{"compound": "Zn2Pt2O7", "space_group": "Fd-3m", "method": "r²SCAN", "colour CIELAB (L*)": 43, "colour CIELAB (a*)": 5, "colour CIELAB (b*)": -9, "colour CIELAB (C*)": 11}
{"compound": "Ni3Pt4Sb", "space_group": "I4/mmm", "method": "r²SCAN", "colour CIELAB (L*)": 82, "colour CIELAB (a*)": 1, "colour CIELAB (b*)": 2, "colour CIELAB (C*)": 2}
{"compound": "MgRhP", "space_group": "P-62m", "method": "r²SCAN", "colour CIELAB (L*)": 74, "colour CIELAB (a*)": 6, "colour CIELAB (b*)": 13, "colour CIELAB (C*)": 14}
{"compound": "Y2RhAuAl4", "space_group": "Amm2", "method": "r²SCAN", "colour CIELAB (L*)": 78, "colour CIELAB (a*)": 0.00, "colour CIELAB (b*)": 5, "colour CIELAB (C*)": 5}
{"compound": "Zn3Al2", "space_group": "R-3m", "method": "r²SCAN", "colour CIELAB (L*)": 95, "colour CIELAB (a*)": -1, "colour CIELAB (b*)": -2, "colour CIELAB (C*)": 2}
{"compound": "AsN2Se2", "space_group": "C2/m", "method": "r2SCAN+rVV10", "colour CIELAB (L*)": 58, "colour CIELAB (a*)": 10, "colour CIELAB (b*)": -12, "colour CIELAB (C*)": 16}
{"compound": "Sc4GaS2", "space_group": "Cmcm", "method": "r²SCAN", "colour CIELAB (L*)": 74, "colour CIELAB (a*)": 1, "colour CIELAB (b*)": 7, "colour CIELAB (C*)": 7}
{"compound": "V6InSi", "space_group": "Pm-3", "method": "r²SCAN", "colour CIELAB (L*)": 81, "colour CIELAB (a*)": 0.00, "colour CIELAB (b*)": 1, "colour CIELAB (C*)": 1}
{"compound": "Zn3Ga2Al3", "space_group": "Immm", "method": "r²SCAN", "colour CIELAB (L*)": 95, "colour CIELAB (a*)": -1, "colour CIELAB (b*)": -1, "colour CIELAB (C*)": 2}
{"compound": "LaCeSi", "space_group": "I4/mmm", "method": "r²SCAN", "colour CIELAB (L*)": 78, "colour CIELAB (a*)": -2, "colour CIELAB (b*)": 2, "colour CIELAB (C*)": 3}
{"compound": "BaAu3Sn4", "space_group": "P4/mmm", "method": "r²SCAN", "colour CIELAB (L*)": 81, "colour CIELAB (a*)": 2, "colour CIELAB (b*)": 2, "colour CIELAB (C*)": 3}
{"compound": "MgRh3C", "space_group": "Pm-3m", "method": "r²SCAN", "colour CIELAB (L*)": 82, "colour CIELAB (a*)": -2, "colour CIELAB (b*)": 8, "colour CIELAB (C*)": 8}